formula & space group & system & theory & remark & result \\
\hline
ordered In$_{0.2}$Al$_{0.8}$Sb & Imm2, No. 44 & antimony interstitial & r2SCAN+rVV10 with HSE06 band edges & further charges may be stable & ZPL of the conduction-band-to-defect transition (initial charge state +1) 0.87 eV; reorganisation energy λ for electron capture by a centre of charge +1 0.52 eV; mean phonon energy of the q → q − 1 electron-capture transition with q = +1 8 meV; lower bound on the HR factor for electron capture at charge +1 65.0; classical ΔE$_{b}$ for nonradiative electron capture at charge +1 0.06 eV \\
PtS$_{2}$ & R-3m, No. 166 & platinum vacancy defect & r2SCAN+rVV10 with HSE06 band edges & - & ZPL of the conduction-band-to-defect transition (initial charge state +1) 1.55 eV; reorganisation energy λ for electron capture by a centre of charge +1 0.17 eV; free-to-bound emission peak (radiative electron capture, initial q = +1) 1.39 eV; full width at half maximum of the emission band at room temperature for electron capture at charge +1 0.22 eV \\
cubic Sc2O3 & Ia-3 & O vacancy & r2SCAN with HSE06 band edges & - & zero-phonon line (ZPL) for hole capture at q = +1 3.26 eV; average phonon energy for hole capture in charge state +1 56 meV \\
LiInMo$_{3}$O$_{8}$ & P3m1, No. 156 & oxygen vacancy defect, 3d site at (0.16, 0.84, 0.78) & r2SCAN with HSE06 band edges & - & ZPL of the conduction-band-to-defect transition (initial charge state +1) 1.62 eV; reorganisation energy λ for electron capture by a centre of charge +1 0.81 eV; mean phonon energy of the q → q − 1 electron-capture transition with q = +1 37 meV; lower bound on the HR factor for electron capture at charge +1 21.6; classical ΔE$_{b}$ for nonradiative electron capture at charge +1 0.20 eV; free-to-bound emission peak (radiative electron capture, initial q = +1) 0.81 eV \\
RhSbSe & P2$_{1}$3, No. 198 & rhodium vacancy defect & r2SCAN with HSE06 band edges & - & ZPL of the conduction-band-to-defect transition (initial charge state 0) 0.60 eV; reorganisation energy λ for electron capture by a centre of charge 0 0.06 eV; free-to-bound emission peak (radiative electron capture, initial q = 0) 0.54 eV; full width at half maximum of the emission band at room temperature for electron capture at charge 0 0.13 eV \\
cubic SrTiO$_{3}$ & Pm-3m, No. 221 & oxygen interstitial & r2SCAN with HSE06 band edges & further charges may be stable; The perfect crystal gains by a distortion that a defect or a carrier set off in another calculation, so it is probably unstable at 0 K, and these numbers are for the undistorted form & zero-phonon line (ZPL) for hole capture at q = -2 1.82 eV; structural relaxation energy after a defect of charge -2 captures a hole 1.10 eV; average phonon energy for hole capture in charge state -2 43 meV; lower limit on the Huang–Rhys factor for hole capture by a center of charge -2 25.9; crossing-point barrier for nonradiative multiphonon hole capture by the center in charge state -2 0.12 eV; vertical emission energy for radiative hole capture by the -2 state 0.72 eV \\
Ag2Ti4O9 & C2/m & Ag vacancy, site 4i at 0.02 0 0.38 & r2SCAN with HSE06 band edges & further charges may be stable & ZPL of the conduction-band-to-defect transition (initial charge state 0) 2.42 eV; reorganisation energy λ for electron capture by a centre of charge 0 0.65 eV; mean phonon energy of the q → q − 1 electron-capture transition with q = 0 64 meV; classical ΔE$_{b}$ for nonradiative electron capture at charge 0 1.20 eV; free-to-bound emission peak (radiative electron capture, initial q = 0) 1.77 eV; full width at half maximum of the emission band at room temperature for electron capture at charge 0 0.52 eV \\
InTe & R-3m, No. 166 & iodine on the tellurium site & r2SCAN+rVV10 with HSE06 band edges & further charges may be stable & zero-phonon line (ZPL) for hole capture at q = -1 0.73 eV; structural relaxation energy after a defect of charge -1 captures a hole 0.34 eV; average phonon energy for hole capture in charge state -1 11 meV; lower limit on the Huang–Rhys factor for hole capture by a center of charge -1 30.7; crossing-point barrier for nonradiative multiphonon hole capture by the center in charge state -1 0.11 eV; vertical emission energy for radiative hole capture by the -1 state 0.39 eV \\
Ag$_{2}$HgSiS$_{4}$ & Pmn2$_{1}$, No. 31 & silicon vacancy defect & r2SCAN with HSE06 band edges & further charges may be stable & ZPL of the conduction-band-to-defect transition (initial charge state +2) 0.88 eV; classical ΔE$_{b}$ for nonradiative electron capture at charge +2 0.00 eV \\
Na$_{3}$AsS$_{3}$ & P2$_{1}$3, No. 198 & nitrogen on the sulfur site & r2SCAN with HSE06 band edges & - & ZPL of the conduction-band-to-defect transition (initial charge state 0) 1.61 eV; reorganisation energy λ for electron capture by a centre of charge 0 0.80 eV; mean phonon energy of the q → q − 1 electron-capture transition with q = 0 37 meV; lower bound on the HR factor for electron capture at charge 0 21.9; classical ΔE$_{b}$ for nonradiative electron capture at charge 0 0.20 eV; free-to-bound emission peak (radiative electron capture, initial q = 0) 0.80 eV \\
chalcopyrite CuBSe2 & I-42d & Se vacancy & r2SCAN with HSE06 band edges & further charges may be stable & ZPL of the conduction-band-to-defect transition (initial charge state 0) 1.34 eV; reorganisation energy λ for electron capture by a centre of charge 0 0.17 eV; mean phonon energy of the q → q − 1 electron-capture transition with q = 0 46 meV; lower bound on the HR factor for electron capture at charge 0 3.7; classical ΔE$_{b}$ for nonradiative electron capture at charge 0 2.03 eV; free-to-bound emission peak (radiative electron capture, initial q = 0) 1.17 eV \\
beta-FeSi$_{2}$ & - & iron vacancy defect, site (0, 0.19, 0.19), multiplicity 8, Wyckoff letter f & r2SCAN with HSE06 band edges & - & ZPL of the conduction-band-to-defect transition (initial charge state +1) 0.96 eV; reorganisation energy λ for electron capture by a centre of charge +1 0.10 eV; free-to-bound emission peak (radiative electron capture, initial q = +1) 0.86 eV; full width at half maximum of the emission band at room temperature for electron capture at charge +1 0.17 eV \\
β-GeSe2 & P21/c & O on Se's site, site 4e at 0.43 0.17 0.4 & r2SCAN+rVV10 with HSE06 band edges & - & zero-phonon line (ZPL) for hole capture at q = -2 2.00 eV; structural relaxation energy after a defect of charge -2 captures a hole 0.62 eV; average phonon energy for hole capture in charge state -2 17 meV; crossing-point barrier for nonradiative multiphonon hole capture by the center in charge state -2 0.76 eV; vertical emission energy for radiative hole capture by the -2 state 1.37 eV; free-to-bound emission linewidth at room temperature (hole capture in charge state -2) 0.43 eV \\
K$_{3}$AlAs$_{2}$ & P-1, No. 2 & aluminum vacancy defect, 2i Wyckoff site with reduced coordinates (0.43, 0.28, 0.08) & r2SCAN+rVV10 with HSE06 band edges & further charges may be stable & zero-phonon line (ZPL) for hole capture at q = 0 0.74 eV; crossing-point barrier for nonradiative multiphonon hole capture by the center in charge state 0 0.00 eV \\
NiAs-type BaO & P6$_{3}$/mmc, No. 194 & cerium on the barium site & r2SCAN with HSE06 band edges & further charges may be stable & zero-phonon line (ZPL) for hole capture at q = +1 2.51 eV; structural relaxation energy after a defect of charge +1 captures a hole 0.93 eV; average phonon energy for hole capture in charge state +1 48 meV; lower limit on the Huang–Rhys factor for hole capture by a center of charge +1 19.2; crossing-point barrier for nonradiative multiphonon hole capture by the center in charge state +1 0.67 eV; vertical emission energy for radiative hole capture by the +1 state 1.58 eV \\
ordered GaSb$_{0.5}$P$_{0.5}$ & I-42d, No. 122 & phosphorus interstitial & r2SCAN with HSE06 band edges & - & ZPL of the conduction-band-to-defect transition (initial charge state 0) 0.94 eV; reorganisation energy λ for electron capture by a centre of charge 0 0.26 eV; mean phonon energy of the q → q − 1 electron-capture transition with q = 0 25 meV; lower bound on the HR factor for electron capture at charge 0 10.3; classical ΔE$_{b}$ for nonradiative electron capture at charge 0 0.45 eV; free-to-bound emission peak (radiative electron capture, initial q = 0) 0.68 eV \\
W2SeS3 & Pm & F on Se's site & r2SCAN+rVV10 with HSE06 band edges & - & zero-phonon line (ZPL) for hole capture at q = 0 0.78 eV; structural relaxation energy after a defect of charge 0 captures a hole 0.45 eV; average phonon energy for hole capture in charge state 0 23 meV; lower limit on the Huang–Rhys factor for hole capture by a center of charge 0 19.4; crossing-point barrier for nonradiative multiphonon hole capture by the center in charge state 0 0.06 eV \\
Rb3Ac2BiS6 & C2/m & interstitial H & r2SCAN+rVV10 with HSE06 band edges & - & ZPL of the conduction-band-to-defect transition (initial charge state 0) 2.04 eV; reorganisation energy λ for electron capture by a centre of charge 0 1.78 eV \\
AgInW$_{2}$O$_{8}$ & P2/c, No. 13 & oxygen vacancy defect, 4g site at (0.15, 0.13, 0.62) & r2SCAN with HSE06 band edges & - & zero-phonon line (ZPL) for hole capture at q = +1 1.92 eV; structural relaxation energy after a defect of charge +1 captures a hole 0.90 eV; average phonon energy for hole capture in charge state +1 66 meV; lower limit on the Huang–Rhys factor for hole capture by a center of charge +1 13.6; crossing-point barrier for nonradiative multiphonon hole capture by the center in charge state +1 0.29 eV; vertical emission energy for radiative hole capture by the +1 state 1.03 eV \\
Al$_{4}$CO$_{4}$ & Cmc2$_{1}$, No. 36 & carbon interstitial & r2SCAN with HSE06 band edges & - & zero-phonon line (ZPL) for hole capture at q = 0 2.88 eV; structural relaxation energy after a defect of charge 0 captures a hole 1.21 eV; average phonon energy for hole capture in charge state 0 100 meV; lower limit on the Huang–Rhys factor for hole capture by a center of charge 0 12.1; crossing-point barrier for nonradiative multiphonon hole capture by the center in charge state 0 0.58 eV; vertical emission energy for radiative hole capture by the 0 state 1.67 eV \\
MgBeS$_{2}$ & I-42d, No. 122 & nitrogen on the sulfur site & r2SCAN with HSE06 band edges & - & ZPL of the conduction-band-to-defect transition (initial charge state 0) 3.01 eV; reorganisation energy λ for electron capture by a centre of charge 0 0.72 eV; mean phonon energy of the q → q − 1 electron-capture transition with q = 0 61 meV; lower bound on the HR factor for electron capture at charge 0 11.7; classical ΔE$_{b}$ for nonradiative electron capture at charge 0 1.83 eV; free-to-bound emission peak (radiative electron capture, initial q = 0) 2.29 eV \\
AgBiF$_{4}$ & P4/mmm, No. 123 & fluorine vacancy defect & r2SCAN with HSE06 band edges & - & zero-phonon line (ZPL) for hole capture at q = -1 2.59 eV; structural relaxation energy after a defect of charge -1 captures a hole 1.23 eV; average phonon energy for hole capture in charge state -1 30 meV; lower limit on the Huang–Rhys factor for hole capture by a center of charge -1 40.9; crossing-point barrier for nonradiative multiphonon hole capture by the center in charge state -1 0.37 eV; vertical emission energy for radiative hole capture by the -1 state 1.36 eV \\
Ba$_{3}$Sc$_{4}$O$_{9}$ & R-3m, No. 166 & barium vacancy defect, Wyckoff 6c, x = 0, y = 0, z = 0.42 & r2SCAN with HSE06 band edges & - & ZPL of the conduction-band-to-defect transition (initial charge state -1) 4.26 eV; reorganisation energy λ for electron capture by a centre of charge -1 0.78 eV; mean phonon energy of the q → q − 1 electron-capture transition with q = -1 52 meV; lower bound on the HR factor for electron capture at charge -1 14.8; classical ΔE$_{b}$ for nonradiative electron capture at charge -1 3.92 eV; free-to-bound emission peak (radiative electron capture, initial q = -1) 3.49 eV \\
BaCu2Se2 & Pnma & F on Se's site, site 4c at 0.34 0.25 0.46 & r2SCAN with HSE06 band edges & - & zero-phonon line (ZPL) for hole capture at q = -1 1.18 eV; structural relaxation energy after a defect of charge -1 captures a hole 0.35 eV; average phonon energy for hole capture in charge state -1 18 meV; lower limit on the Huang–Rhys factor for hole capture by a center of charge -1 19.7; crossing-point barrier for nonradiative multiphonon hole capture by the center in charge state -1 0.48 eV; vertical emission energy for radiative hole capture by the -1 state 0.82 eV \\
α-Al$_{2}$O$_{3}$ & R-3c, No. 167 & silicon interstitial & r2SCAN with HSE06 band edges & - & zero-phonon line (ZPL) for hole capture at q = 0 5.76 eV; structural relaxation energy after a defect of charge 0 captures a hole 1.89 eV; vertical emission energy for radiative hole capture by the 0 state 3.86 eV; free-to-bound emission linewidth at room temperature (hole capture in charge state 0) 0.89 eV \\
SiSeS & P2$_{1}$/c, No. 14 & fluorine on the sulfur site & r2SCAN+rVV10 with HSE06 band edges & - & ZPL of the conduction-band-to-defect transition (initial charge state +1) 2.15 eV; reorganisation energy λ for electron capture by a centre of charge +1 1.36 eV; mean phonon energy of the q → q − 1 electron-capture transition with q = +1 14 meV; lower bound on the HR factor for electron capture at charge +1 96.8; classical ΔE$_{b}$ for nonradiative electron capture at charge +1 0.11 eV; free-to-bound emission peak (radiative electron capture, initial q = +1) 0.79 eV \\
alpha-Mg$_{2}$V$_{2}$O$_{7}$ & P2$_{1}$/c, No. 14 & silicon on the vanadium site, 4e Wyckoff site, (x, y, z) = (0.19, 0.02, 0.81) & r2SCAN with HSE06 band edges & further charges may be stable & ZPL of the conduction-band-to-defect transition (initial charge state 0) 2.93 eV; reorganisation energy λ for electron capture by a centre of charge 0 1.07 eV; mean phonon energy of the q → q − 1 electron-capture transition with q = 0 72 meV; lower bound on the HR factor for electron capture at charge 0 15.0; classical ΔE$_{b}$ for nonradiative electron capture at charge 0 0.80 eV; free-to-bound emission peak (radiative electron capture, initial q = 0) 1.85 eV \\
ordered GeSe$_{0.875}$S$_{0.125}$ & P-1, No. 2 & fluorine on the sulfur site & r2SCAN+rVV10 with HSE06 band edges & - & ZPL of the conduction-band-to-defect transition (initial charge state 0) 0.74 eV; classical ΔE$_{b}$ for nonradiative electron capture at charge 0 0.04 eV \\
perovskite YGaO$_{3}$ & Pnma, No. 62 & gallium vacancy defect & r2SCAN with HSE06 band edges & further charges may be stable & ZPL of the conduction-band-to-defect transition (initial charge state -2) 4.03 eV; reorganisation energy λ for electron capture by a centre of charge -2 1.09 eV; mean phonon energy of the q → q − 1 electron-capture transition with q = -2 51 meV; lower bound on the HR factor for electron capture at charge -2 21.5; classical ΔE$_{b}$ for nonradiative electron capture at charge -2 1.99 eV; free-to-bound emission peak (radiative electron capture, initial q = -2) 2.95 eV \\
majindeite (Mg$_{2}$Mo$_{3}$O$_{8}$) & - & chlorine on the oxygen site, 2a position with (x, y, z) = (0, 0, 0.05) & r2SCAN with HSE06 band edges & - & zero-phonon line (ZPL) for hole capture at q = 0 2.03 eV; structural relaxation energy after a defect of charge 0 captures a hole 0.51 eV; average phonon energy for hole capture in charge state 0 75 meV; lower limit on the Huang–Rhys factor for hole capture by a center of charge 0 6.8; crossing-point barrier for nonradiative multiphonon hole capture by the center in charge state 0 1.14 eV; vertical emission energy for radiative hole capture by the 0 state 1.52 eV \\
marrite (AgPbAsS$_{3}$) & - & hydrogen interstitial & r2SCAN with HSE06 band edges & - & ZPL of the conduction-band-to-defect transition (initial charge state 0) 1.07 eV; reorganisation energy λ for electron capture by a centre of charge 0 0.78 eV \\
Ca2GeSiN4 & I-4 & La on Ca's site, site 2a at 0 0 0 & r2SCAN with HSE06 band edges & further charges may be stable & zero-phonon line (ZPL) for hole capture at q = -3 3.95 eV; structural relaxation energy after a defect of charge -3 captures a hole 0.96 eV; average phonon energy for hole capture in charge state -3 49 meV; lower limit on the Huang–Rhys factor for hole capture by a center of charge -3 19.4; crossing-point barrier for nonradiative multiphonon hole capture by the center in charge state -3 2.33 eV; vertical emission energy for radiative hole capture by the -3 state 2.99 eV \\